Computed values

DD-RSH-CAM predicts that W on Sb's site in PbSb2O6-type CaSb2O6 (P-31m) has a trap level Et − Ev (0/+) of 4.44 eV. r²SCAN+D3(BJ) gives Hf3PtSe8 (P-3m1) (-1.6% biaxial strain in the (0001) plane) a lowest optical phonon frequency at Γ (imaginary shown as negative) of 15.34 cm-1. r²SCAN + spin-orbit coupling predicts that free holes in stannite copper cadmium germanium sulfide (remark: The undoped crystal's own electrons and holes change the coefficient by 10 μV/K or more up to 10¹⁹ per cm³ at 900 K, and the second set's often at heavier doping and lower temperature too. Those values hang on the gap, and on giving electrons and holes the same relaxation time. r2SCAN usually makes a gap too narrow. HSE06 gives these bands a gap of 1.60 eV) has a thermoelectric power at 600 K and a carrier density of 1e+18 cm⁻³ of 704 μV K⁻¹, a thermoelectric power at 600 K and a carrier density of 1e+19 cm⁻³ of 512 μV K⁻¹, a thermoelectric power at 600 K and a carrier density of 1e+20 cm⁻³ of 317 μV K⁻¹ and a thermoelectric power at 600 K and a carrier density of 1e+21 cm⁻³ of 142 μV K⁻¹. r²SCAN with HSE06 band edges predicts that the S self-interstitial in Lu5GaS9 (P-1) (in the growth that favours it most) (remark: further charges may be stable) has an energy of formation for net charge +2 with the electron chemical potential at the VBM of 0.01 eV, an energy of formation for net charge +1 with the electron chemical potential at the VBM of 0.64 eV, an energy of formation for net charge 0 with the electron chemical potential at the VBM of 1.15 eV, an energy of formation for net charge -1 with the electron chemical potential at the VBM of 4.13 eV and an energy of formation for net charge -2 with the electron chemical potential at the VBM of 6.23 eV. DFT (r2SCAN) predicts that La8RhAl2 (Immm) has a hyperbolic window width of 0.00 eV and a ⟨ε2^inter⟩ (800–2500 nm) of 51. DD-RSH-CAM gives a W atom occupying a Nb lattice site in CuNbO3 (C2/m) (site 4i at 0.25 0 0.73) (remark: further charges may be stable) a trap level Et − Ev (0/+) of 1.80 eV and a trap depth Ec − Et (0/+) of 1.32 eV. DFT (r2SCAN) gives SrCaGaGe (Amm2) a compression modulus of 42 GPa. r²SCAN+rVV10 gives KTl3Th2Te6 (C2/m) a Vzz(K) of 1.37 ×10²¹ V/m², an asymmetry parameter of the electric field gradient at K of 0.53, a magnitude of CQ(K) of 2.00 MHz, a highest zero-field quadrupole resonance frequency of the K nuclei of 1.05 MHz, a Vzz(Th) of -11.0 ×10²¹ V/m² and an asymmetry parameter of the electric field gradient at Th of 0.60. r²SCAN+rVV10 predicts that C30H34 (P-1) has an avg. Bader vol. (C) of 10.0 Å3 and an avg. Bader vol. (H) of 6.9 Å3. r²SCAN+rVV10 gives Ca5CrN5 (C2/m) a density of 2.73 g/cc, a formation energy ΔEcp relative to the most competing phases of 27 meV per atom and a cohesion energy of 4.65 eV atom⁻¹. DFT (r2SCAN) predicts that a substitutionally disordered alloy of LaScxPd1−xO3 (x = 0.5) (Pnma) has an average scandium–oxygen nearest-neighbour (NN) separation of 2.10 Å and an average palladium–oxygen nearest-neighbour (NN) separation of 2.10 Å. DFT (r2SCAN) gives Ba2Sc2O5 (Pnma) a m*_DOS (electrons) of 0.72 m₀, an effective DOS Nc (T = 300 K) of 1.5e+19 per cm³, a splitting between the lowest and second-lowest conduction bands of 0.17 eV, a hole effective mass mp* of 1.3 m₀, a hole density-of-states effective mass of 2.1 m₀ and a NV (300 K) of 7.6e+19 per cm³. DFT (r2SCAN) gives Ba2Ir3AgSn4 (P-4m2) a density of 9.90 g/cc. DFT (r2SCAN) predicts that the (001) surface of Mg15BeO16 (P42/nmc) has an E_surf of 0.2 J/m². DFT (r2SCAN) predicts that Sr2Zn6In (P-3m1) has a formation energy per atom of -0.2 eV atom⁻¹. hybrid DFT (HSE06) gives Ta2TiSiC4 (P3m1) (P3m1 order with 10% unlike pairs) (remark: doubtful: it includes the strain energy of another functional's geometry) a formation energy per atom of -0.1 eV atom⁻¹. hybrid DFT (HSE06) predicts that a vacant O site in CaLu2O4 (Pnma) (site 4c at 0.49 0.25 0.29) (remark: further charges may be stable) has a trap level Et − Ev (+/2+) of 3.03 eV, a trap depth Ec − Et (+/2+) of 2.32 eV, a trap level Et − Ev (0/+) of 3.97 eV and a trap depth Ec − Et (0/+) of 1.38 eV. DFT (LDA) gives ScInGaCoO6 (R3) (remark: doubtful: it includes the strain energy of another functional's geometry) a formation energy per atom of -2.3 eV atom⁻¹. r²SCAN+DMFT at 600 K with a fixed double counting gives Nb4Mn3Ge (I4/mmm) (double counting: fixed, bands: r2scan, kelvin: 600) a DMFT magnetic-ion character of the band-edge states (lesser of the two edge values, 0 if there is no gap or a broad band defines it) of 0.00 %. DFT (r2SCAN) gives La6ScZn5 (Cmmm) a ħω_p (intraband, unscreened) of 2.47 eV, a minimum unscreened plasma energy over polarizations of 2.36 eV, a ħω of the lowest plasmon of 11.67 eV, a −ε′/ε″ (633 nm) of 0.38, a solar energy absorption of an opaque layer of 36 % and a fraction of daylight transmitted by a 10-nm-thick film of 24 %. DFT (r2SCAN) predicts that La2Au5Zn5 (Pmmm) has a density of states at the Fermi energy including spin-orbit interaction of 0.56 per eV per atom. r²SCAN+rVV10 predicts that Tb7MnI12 (R-3) has a phonon band center of 92 cm-1, a Debye characteristic temperature from the first moment of the phonon spectrum of 177 K, a largest gap in the phonon spectrum of 65 cm-1, a zero-point energy of 17.1 meV per atom and a constant-volume specific heat capacity at 298 K of 0.182 kJ/(kg K). hybrid DFT (HSE06) predicts that Lu2Sc3AgSe8 (R3m) has a calculated E_gap of 2.3 eV. DFT (r2SCAN) gives Zr3Ni20B6 (Fm-3m) a Vzz(B) of 0.16 ×10²¹ V/m², an asymmetry parameter of the electric field gradient at B of 0.00, a magnitude of CQ(B) of 0.155 MHz and a highest zero-field quadrupole resonance frequency of the B nuclei of 0.078 MHz.